Calculated properties

Q: What does r2SCAN meta-GGA give for NpGa2 (space group P6/mmm)?
A: The Vzz(Ga) is -0.89 ×10²¹ V/m², the asymmetry parameter of the electric field gradient at Ga is 0.85, the Ga quadrupolar coupling constant CQ (absolute value) is 3.66 MHz and the Ga NQR frequency ν_NQR (highest line) is 2.04 MHz.

Task: estimate the r2SCAN+rVV10 result for Fm-3m PaN(100) on Pm-3m Ba3SnO(100).
Answer: work per unit area to separate the interface into two free surfaces 1.27 J/m2, shortest interfacial contact distance 2.99 Å and contact potential across the interface -0.232 eV

Q: What does r2SCAN meta-GGA give for PtCoNi2Si2 (space group P4mm)?
A: The lowest Γ-point phonon frequency excluding acoustic modes (imaginary reported as negative) is 106.9 cm-1.

Task: estimate the r2SCAN meta-GGA result for Sc2CuAl3 (space group R-3m).
Answer: unscreened Drude plasma energy 4.77 eV, smallest eigenvalue of the unscreened plasma frequency tensor 4.61 eV, lowest plasmon energy 15.25 eV, plasmonic quality factor −ε1/ε2 at 633 nm 0.22, αs (opaque sample) 41 % and luminous transmittance of a 10 nm thick film 30 %